Calculated properties

DyPS4 (I41/acd), interstitial Li, in the growth that favours it most by r2SCAN with HSE06 band edges (remark: further charges may be stable) -> formation energy E_f of the defect with charge +1 for a Fermi level at the top of the valence band -1.08 eV
rhombohedral C1 Ca1 N2 (R-3m), substitutional Si impurity at the N site, in the growth that favours it most by r2SCAN with HSE06 band edges (remark: further charges may be stable) -> formation energy E_f of the defect with charge +2 for a Fermi level at the top of the valence band 2.49 eV, formation energy E_f of the defect with charge +1 for a Fermi level at the top of the valence band 3.83 eV, formation energy E_f of the defect with charge 0 for a Fermi level at the top of the valence band 5.40 eV, formation energy E_f of the defect with charge -1 for a Fermi level at the top of the valence band 8.34 eV
rhombohedral In6 O12 W1 (R-3), O monovacancy, site 18f at 0.02 0.18 0.88, in the growth that favours it most by r2SCAN with HSE06 band edges (remark: further charges may be stable) -> formation energy E_f of the defect with charge +2 for a Fermi level at the top of the valence band -4.58 eV, formation energy E_f of the defect with charge +1 for a Fermi level at the top of the valence band -1.30 eV, formation energy E_f of the defect with charge 0 for a Fermi level at the top of the valence band 2.36 eV
Sr2GeO4 (Fddd), F on O's site, in the growth that favours it most by r2SCAN with HSE06 band edges -> formation energy E_f of the defect with charge +1 for a Fermi level at the top of the valence band -1.92 eV, formation energy E_f of the defect with charge 0 for a Fermi level at the top of the valence band 2.08 eV, formation energy E_f of the defect with charge -1 for a Fermi level at the top of the valence band 5.56 eV
Pb2ZrTiO6 (P4mm), Ti on Zr's site, in the growth that favours it most by r2SCAN with HSE06 band edges (remark: further charges may be stable) -> formation energy E_f of the defect with charge -1 for a Fermi level at the top of the valence band 3.15 eV, formation energy E_f of the defect with charge -2 for a Fermi level at the top of the valence band 6.68 eV
cubic O4 Rh2 Zn1 (Fd-3m), substitutional F impurity at the O site, in the growth that favours it most by r2SCAN with HSE06 band edges -> formation energy E_f of the defect with charge +1 for a Fermi level at the top of the valence band 0.04 eV, formation energy E_f of the defect with charge 0 for a Fermi level at the top of the valence band 2.07 eV, formation energy E_f of the defect with charge -1 for a Fermi level at the top of the valence band 4.60 eV
tetragonal Bi2 Dy1 I1 O4 (P4/mmm), antisite Bi on the Dy sublattice, in the growth that favours it most by r2SCAN with HSE06 band edges (remark: further charges may be stable) -> formation energy E_f of the defect with charge +2 for a Fermi level at the top of the valence band -0.19 eV, formation energy E_f of the defect with charge +1 for a Fermi level at the top of the valence band -0.08 eV, formation energy E_f of the defect with charge 0 for a Fermi level at the top of the valence band 0.08 eV
MgHf2O5 (Cmcm), Li on Mg's site, in the growth that favours it most by r2SCAN with HSE06 band edges -> formation energy E_f of the defect with charge +2 for a Fermi level at the top of the valence band 0.08 eV, formation energy E_f of the defect with charge 0 for a Fermi level at the top of the valence band 1.58 eV, formation energy E_f of the defect with charge -1 for a Fermi level at the top of the valence band 3.06 eV
α-AlF3 (R-3c), substitutional Ge impurity at the Al site, in the growth that favours it most by r2SCAN with HSE06 band edges (remark: further charges may be stable) -> formation energy E_f of the defect with charge +1 for a Fermi level at the top of the valence band -4.58 eV, formation energy E_f of the defect with charge -1 for a Fermi level at the top of the valence band 8.50 eV
pyroxene CaZnGe2O6, antisite Zn on the Ca sublattice, in the growth that favours it most by r2SCAN with HSE06 band edges -> formation energy E_f of the defect with charge 0 for a Fermi level at the top of the valence band 0.66 eV
cubic spinel ZnIn2S4, substitutional N impurity at the S site, in the growth that favours it most by r2SCAN with HSE06 band edges -> formation energy E_f of the defect with charge +3 for a Fermi level at the top of the valence band 1.27 eV, formation energy E_f of the defect with charge +2 for a Fermi level at the top of the valence band 1.96 eV, formation energy E_f of the defect with charge -1 for a Fermi level at the top of the valence band 4.06 eV
triclinic C6H5K2NaO7 (P-1), substitutional S impurity at the O site, site 2i at 0.41 0.09 0.2, in equilibrium with the phases into which the crystal would decompose by r2SCAN+rVV10 with HSE06 band edges (remark: further charges may be stable) -> formation energy E_f of the defect with charge 0 for a Fermi level at the top of the valence band 1.08 eV